KInS$_2$ [R3m, #160] was studied in r²SCAN, where its volume of the unit cell (hexagonal axes) equals 288.8 Å³ and its number of formula units Z equals 3.
Within PBE, SrMgO2 [P63/mmc] is found to have a volume of the unit cell (Z = 2) of 105.5 Å³.
Within PBE, Mg$_3$CdZn$_2$S$_6$ [Pm, #6] is found to have a cell volume V (Z = 1) of 270.8 Å³.
Sr4AuCu3 [Pmm2] was studied in BEEF-vdW, where its unit-cell volume (Z = 1) equals 238.6 Å³.